Calculated properties

| Formula | Space group | Functional | Formation energy [eV per atom] |
|---|---|---|---|
| BeZnSnGeP4 | Aem2, #39 | r2SCAN meta-GGA | -0.2 |
| BaTi2P2 | I4/mmm, #139 | HSE06 hybrid DFT | -1.1 |